DFT results

RePtS$_2$Te$_2$ [Imm2] was studied in PBEsol, where its cell volume V (24 atoms) equals 553.9 Å³.

Within PBEsol, CaPb$_4$S$_5$ [Immm] is found to have a unit-cell volume of 502.9 Å³, a number of formula units Z of 2 and a volume per atom of 25.15 Å³.

Within r2SCAN, hexagonal HfB$_2$ is found to have a unit cell volume of 29.64 Å³ and a number of formula units Z of 1.

Within r2SCAN, PbGe2Si5 [R3m] is found to have a cell volume (hexagonal axes) of 548.9 Å³ and a number of atoms in the cell of 24.

CaTa4O11 [P6322] was studied in r2SCAN, where its conventional cell volume equals 411.8 Å³, its number of formula units Z equals 2 and its volume per atom equals 12.87 Å³.

Within r2SCAN, TaPaO5 [C2/c] is found to have a unit cell volume of 397.0 Å³ and a number of atoms in the cell of 28.

Within AM05, Ta$_3$NbPd$_8$ [C2/m] is found to have a volume of the conventional unit cell of 365.2 Å³ and a number of formula units Z of 2.

Within r2SCAN, Cu$_4$Zn$_5$Al [P4/m] is found to have a unit-cell volume (Z = 1) of 127.8 Å³.

Within PET-MAD-S 1.6 (machine-learned potential), Ga$_7$AlSbP$_2$As$_5$ [Pm] is found to have a unit cell volume of 366.1 Å³ and a number of formula units Z of 1.

MgCdSi [P2/m] was studied in r2SCAN, where its unit cell volume (Z = 24) equals 1498 Å³.

P$_2$O$_3$ [I2$_1$3] was studied in PBE, where its volume of the unit cell equals 513.4 Å³ and its number of formula units Z equals 4.

CsScGeBr$_6$ [P312] was studied in MS2, where its volume of the unit cell equals 354.9 Å³ and its number of atoms in the cell equals 9.

Nb$_4$Rh$_4$SbP$_3$ [P$\bar{4}$3m] was studied in PBEsol, where its cell volume equals 204.8 Å³, its number of formula units Z equals 1 and its volume per atom equals 17.06 Å³.

Within MACE-MPA-0 (machine-learned potential), TiVO$_4$ [Pmmm] is found to have a volume of the conventional unit cell of 253.2 Å³ and a number of atoms in the cell of 24.

Ta5B3 [Cmcm] was studied in r2SCAN, where its cell volume (32 atoms) equals 415.4 Å³.

Ag$_3$Sn [P$\bar{3}$m1] was studied in LDA, where its unit cell volume equals 73.26 Å³, its number of atoms in the cell equals 4 and its volume per atom equals 18.32 Å³.